{"formula": "Lu3Fe2Si2As", "sg": "Cmcm", "xc": "r2SCAN meta-GGA", "total magnetic moment per formula unit [μB]": 0.00}